Ir2CdTe4 [Fd-3m] by r²SCAN+rVV10 => total spin moment 0.00 μB/formula unit
Mo3VTe8 [P-6m2] by r2SCAN meta-GGA (remark: another spin order may be lower) => total spin moment 1.00 μB/formula unit
WCrCl6 [R-3] by r2SCAN meta-GGA (remark: not the ground state; doubtful: the run may have ended in a false, metastable or unconverged electronic or spin state) => total spin moment 3.72 μB/formula unit
Ca2FeO3Cl [P4/nmm] by r²SCAN+U => total spin moment 0.00 μB/formula unit
AlFeF5 [Immm] by r2SCAN meta-GGA (remark: other calculations of this phase find no net moment) => total spin moment 4.00 μB/formula unit
Au2PbO4 [I41/a] by DFT (PBE) => total spin moment 0.00 μB/formula unit
La2CoAlO6 [P4/mmm] by r2SCAN meta-GGA => total spin moment 0.00 μB/formula unit
CoMoSi [F-43m] by DFT (PBEsol) (remark: another spin order may be lower) => total spin moment 0.68 μB/formula unit
CuCo3 [P4/mmm] by DFT-LDA (remark: another spin order may be lower) => total spin moment 4.44 μB/formula unit
AgCrF5 [C2/c] by r²SCAN+U (remark: the magnetic order is undecided) => total spin moment 2.00 μB/formula unit
CuLuS2 [Pnma] by HSE06 hybrid DFT => total spin moment 0.00 μB/formula unit
LaMnO3 [Imma] by HSE06 hybrid DFT => total spin moment 4.00 μB/formula unit
Sc2O2Se [P63/mmc] by r2SCAN meta-GGA => total spin moment 0.00 μB/formula unit
Bi6GdTe2 [P-3m1] by r2SCAN meta-GGA => total spin moment 0.00 μB/formula unit
ScBiTe3 [R3m] by r2SCAN meta-GGA => total spin moment 0.00 μB/formula unit
Al4Mg8Ba [I4/mmm] by revTPSS => total spin moment 0.00 μB/formula unit
Fe2CrCSn [P4/mmm] by HSE06 hybrid DFT (remark: another spin order may be lower) => total spin moment 9.42 μB/formula unit
HgPt2Po3 [P-3m1] by r2SCAN meta-GGA => total spin moment 0.00 μB/formula unit
Al2GeSiS2 [P21/m] by HSE06 hybrid DFT => total spin moment 0.00 μB/formula unit
Lu2Se3 [C2/m] by r²SCAN+rVV10 => total spin moment 0.00 μB/formula unit
MnCu4C2S2 [P-1] by r²SCAN+rVV10 (remark: the magnetic order is undecided) => total spin moment 0.00 μB/formula unit
MnO2 [Pbcn] by r²SCAN+U => total spin moment 0.00 μB/formula unit
TaMnRu2 [P4/mmm] by AM05 (remark: other calculations of this phase find no net moment) => total spin moment 3.86 μB/formula unit
GaZnAgS3 [Cm] by r²SCAN+rVV10 => total spin moment 0.00 μB/formula unit
CoMn2In3O9 [Cmc21] by PBE+U => total spin moment 0.00 μB/formula unit
Fr3As2Cl9 [Pnma] by r2SCAN meta-GGA => total spin moment 0.00 μB/formula unit
Pr2Ti2O5S2 [I4/mmm] by HSE06 hybrid DFT (remark: other calculations of this phase find no net moment) => total spin moment 4.00 μB/formula unit
CuZnSi2O6 [Cm] by HSE06 hybrid DFT (remark: another spin order may be lower) => total spin moment 1.0 μB/formula unit
davidlloydite (Zn3(AsO4)2·4H2O) by r²SCAN+rVV10 => total spin moment 0.00 μB/formula unit
Ta4Sr5O15 [P-3m1] by r²SCAN+rVV10 => total spin moment 0.00 μB/formula unit
Fe2SrOS2 [Pmmn] by SCAN (remark: other calculations of this phase find no net moment) => total spin moment 8.00 μB/formula unit
NiCrP [P-62m] by rVV10 => total spin moment 2.36 μB/formula unit